| Formula | Space group | Theory | Isochoric heat capacity (50 K) [J/(mol K)] | Isochoric heat capacity (100 K) [J/(mol K)] | Isochoric heat capacity (200 K) [J/(mol K)] | Isochoric heat capacity (298 K) [J/(mol K)] | Isochoric heat capacity (600 K) [J/(mol K)] | Isochoric heat capacity (1000 K) [J/(mol K)] | observed |
|---|---|---|---|---|---|---|---|---|---|
| AgCu2AsS4 | I-42m | r²SCAN | 63.2 | 116.0 | 167.2 | 183.2 | 195.2 | 197.6 | - |
| Ba2MgIrO6 | Fm-3m, cubic | r²SCAN | 37 | 92 | 165 | 200 | 235 | 244 | - |
| HfNiSi | F-43m, cubic | r²SCAN | 12.6 | 35.1 | 59.1 | 66.9 | 72.9 | 74.1 | - |
| PbTiO3 | P21/m | r²SCAN | 26.0 | 50.0 | 82.0 | 98.5 | 116.5 | 121.5 | PbTiO3 (P4mm): heat capacity = 104.4 J/(mol K) (298 K) |
| K6Na2MnW6O24·12H2O | R-3m, rhombohedral | r²SCAN+U | 240 | 562 | 945 | 1178 | 1470 | 1612 | - |
| La3Os2O10 | C2/m, monoclinic | r²SCAN | 58 | 132 | 237 | 292 | 350 | 364 | - |
| Cu2MgO4 | I41/a | r²SCAN | 12.6 | 46.2 | 98.7 | 128.8 | 160.3 | 169.4 | - |
| Y5Ir2O12 | C2/m | r²SCAN | 51 | 150 | 300 | 374 | 445 | 464 | - |
| Cu2SiSe3 | Cc, monoclinic | r²SCAN | 48.6 | 93.6 | 127.8 | 138.6 | 146.4 | 148.8 | - |
| BaCaMg2Si2 | P-3m1, trigonal | r²SCAN | 42.0 | 89.4 | 127.8 | 139.2 | 147.0 | 148.8 | - |
| Ba2MnO4 | I4/mmm | r²SCAN+U | 28.0 | 70.7 | 124.6 | 147.0 | 166.6 | 171.5 | - |
| SmEr3S6 | P2_1/m, monoclinic | r²SCAN | 66 | 144 | 211 | 231 | 245 | 248 | - |
| MgRu2O6 | P321, trigonal | r²SCAN | 9.9 | 45.0 | 120.6 | 162.9 | 206.1 | 217.8 | - |
| elpasolite Cs2KCrF6 | - | r²SCAN+U | 77 | 138 | 197 | 221 | 241 | 246 | - |
| SrLaZnRuO6 | Pc, monoclinic | r²SCAN | 37 | 96 | 169 | 203 | 236 | 244 | - |
| AlSe (aluminium monoselenide) | C2/m, monoclinic | r²SCAN+rVV10 | 13.0 | 26.2 | 39.8 | 44.6 | 48.4 | 49.4 | - |